low quartz (SiO₂), Hf–F defect pair (Hf_Si–Fᵢ) by hybrid DFT (HSE06) (remark: the host may rearrange around Hf_Si–F_i(0); Hf_Si–F_i can rearrange into a lower defect) => net spin magnetic moment ms at defect charge 0 1 Bohr magnetons
Si, Au–Se defect pair (Au_Si–Se_Si) by hybrid DFT (HSE06) (remark: another spin is within 0.1 eV) => net spin magnetic moment ms at defect charge +1 2 Bohr magnetons
wurtzite BeO (space group No. 186), Li–Li defect pair (Li_Be–Li_Be) by hybrid DFT (HSE06) => net spin magnetic moment ms at defect charge -1 1 Bohr magnetons, net spin magnetic moment ms at defect charge -2 0 Bohr magnetons
ZnO, Al–Cu defect pair (Al_Zn–Cu_Zn) by hybrid DFT (HSE06) => net spin magnetic moment ms at defect charge +1 1 Bohr magnetons, net spin magnetic moment ms at defect charge 0 0 Bohr magnetons
alpha-quartz GeO₂, vacancy–H defect pair (V_Ge–Hᵢ) by hybrid DFT (HSE06) (remark: v_Ge–H_i(-3) may not be converged; v_Ge–H_i can rearrange into a lower defect) => net spin magnetic moment ms at defect charge -3 0 Bohr magnetons
bixbyite In2O3 (space group Ia-3), Zn on In's site next to a vacancy of In by hybrid DFT (HSE06) (remark: the host may rearrange around Zn_In–v_In(0)) => net spin magnetic moment ms at defect charge 0 2 Bohr magnetons
rhombohedral LaAlO3 (space group R-3c), Hf on Al's site next to a vacancy of Al by hybrid DFT (HSE06) (remark: a level of Hf_Al–v_Al may be missing) => net spin magnetic moment ms at defect charge -2 0 Bohr magnetons
GaN, Sc–Ga defect pair (Sc_Ga–Gaᵢ) by hybrid DFT (HSE06) (remark: the host may rearrange around Sc_Ga–Ga_i(-1)) => net spin magnetic moment ms at defect charge -1 0 Bohr magnetons
zinc-blende Si₀.₅Ge₀.₅ (space group No. 216), P–vacancy defect pair (P_Ge–V_Ge), ordered arrangement of the alloy atoms by hybrid DFT (HSE06) (remark: P_Ge–v_Ge(-1) can rearrange into a lower defect; the host may rearrange around P_Ge–v_Ge(-1); P_Ge–v_Ge can rearrange into a lower defect) => net spin magnetic moment ms at defect charge -1 0 Bohr magnetons
α-CaF₂, calcium divacancy (V_Ca–V_Ca) by hybrid DFT (HSE06) (remark: the host may rearrange around v_Ca–v_Ca(-2)) => net spin magnetic moment ms at defect charge -2 0 Bohr magnetons
baddeleyite (ZrO₂), Ge–F defect pair (Ge_Zr–Fᵢ) by hybrid DFT (HSE06) (remark: Ge_Zr–F_i(+2) can rearrange into a lower defect; Ge_Zr–F_i can rearrange into a lower defect; the host may rearrange around Ge_Zr–F_i(+2); another spin is within 0.1 eV) => net spin magnetic moment ms at defect charge +2 1 Bohr magnetons
MgO, B–Sc defect pair (B_Mg–Sc_Mg) by hybrid DFT (HSE06) => net spin magnetic moment ms at defect charge +2 0 Bohr magnetons, net spin magnetic moment ms at defect charge +1 1 Bohr magnetons, net spin magnetic moment ms at defect charge 0 0 Bohr magnetons, net spin magnetic moment ms at defect charge -1 1 Bohr magnetons
sapphire (Al₂O₃), Mg–N defect pair (Mg_Al–N_O) by hybrid DFT (HSE06) (remark: Mg_Al–N_O(+4) can rearrange into a lower defect; Mg_Al–N_O(+4) may not be converged) => net spin magnetic moment ms at defect charge +4 0 Bohr magnetons
h-BN, Be–vacancy defect pair (Be_B–V_B) by hybrid DFT (HSE06) (remark: Be_B–v_B can rearrange into a lower defect) => net spin magnetic moment ms at defect charge -1 1 Bohr magnetons, net spin magnetic moment ms at defect charge -2 0 Bohr magnetons
monoclinic HfO2 (space group P21/c), vacancy of Hf next to interstitial H by hybrid DFT (HSE06) (remark: the host may rearrange around v_Hf–H_i(+1)) => net spin magnetic moment ms at defect charge +1 0 Bohr magnetons
anatase TiO2 (space group I41/amd), Y on Ti's site next to Y on Ti's site by hybrid DFT (HSE06) (remark: the host may rearrange around Y_Ti–Y_Ti(+1)) => net spin magnetic moment ms at defect charge +1 1 Bohr magnetons
beta-Si₃N₄, C–Hf defect pair (C_N–Hf_Si) by hybrid DFT (HSE06) (remark: some electrons of C_N–Hf_Si(-2) may be the host's own) => net spin magnetic moment ms at defect charge -2 1 Bohr magnetons
InP, N–Si defect pair (N_P–Si_In) by hybrid DFT (HSE06) => net spin magnetic moment ms at defect charge +1 0 Bohr magnetons
AlN, Li–S defect pair (Li_Al–S_N) by hybrid DFT (HSE06) (remark: another spin is within 0.1 eV) => net spin magnetic moment ms at defect charge +2 3 Bohr magnetons
InGaZnO₄ (space group No. 10), F–N defect pair (F_O–N_O), ordered arrangement of the alloy atoms by hybrid DFT (HSE06) (remark: F_O–N_O(+4) may not be converged) => net spin magnetic moment ms at defect charge +4 2 Bohr magnetons
ZrSiO4 (space group I41/amd), La on Zr's site next to N on O's site by hybrid DFT (HSE06) (remark: La_Zr–N_O(+4) may not be converged; the host may rearrange around La_Zr–N_O(+4)) => net spin magnetic moment ms at defect charge +4 0 Bohr magnetons
β-Ga2O3 (space group C2/m), Fe on Ga's site next to Si on Ga's site by hybrid DFT (HSE06) => net spin magnetic moment ms at defect charge +2 4 Bohr magnetons, net spin magnetic moment ms at defect charge +1 5 Bohr magnetons, net spin magnetic moment ms at defect charge 0 4 Bohr magnetons
GaAs, O–Si defect pair (O_As–Si_Ga) by hybrid DFT (HSE06) (remark: O_As–Si_Ga(-2) has rearranged away from the named sites) => net spin magnetic moment ms at defect charge -2 0 Bohr magnetons
A-La₂O₃, N–H defect pair (N_O–Hᵢ) by hybrid DFT (HSE06) (remark: the host may rearrange around N_O–H_i(+6); N_O–H_i(+6) may not be converged) => net spin magnetic moment ms at defect charge +6 0 Bohr magnetons
diamond (C), O–S defect pair (O_C–S_C) by hybrid DFT (HSE06) (remark: O_C–S_C(0) has rearranged away from the named sites) => net spin magnetic moment ms at defect charge 0 0 Bohr magnetons
ordered Hf₀.₅Zr₀.₅O₂ (space group No. 7), oxygen divacancy (V_O–V_O), ordered arrangement of the alloy atoms by hybrid DFT (HSE06) => net spin magnetic moment ms at defect charge +4 0 Bohr magnetons, net spin magnetic moment ms at defect charge +2 0 Bohr magnetons, net spin magnetic moment ms at defect charge +1 1 Bohr magnetons, net spin magnetic moment ms at defect charge 0 0 Bohr magnetons, net spin magnetic moment ms at defect charge -2 0 Bohr magnetons, net spin magnetic moment ms at defect charge -4 0 Bohr magnetons
tetragonal rutile SnO₂, Ga–N defect pair (Ga_Sn–N_O) by hybrid DFT (HSE06) (remark: Ga_Sn–N_O(+3) has rearranged away from the named sites) => net spin magnetic moment ms at defect charge +3 1 Bohr magnetons
cubic Y2O3 (space group Ia-3), Ge on Y's site next to a vacancy of Y by hybrid DFT (HSE06) (remark: Ge_Y–v_Y(-4) may not be converged) => net spin magnetic moment ms at defect charge -4 0 Bohr magnetons
zinc-blende GaP (space group F-43m), O on P's site next to O on P's site by hybrid DFT (HSE06) (remark: the host may rearrange around O_P–O_P(0)) => net spin magnetic moment ms at defect charge 0 0 Bohr magnetons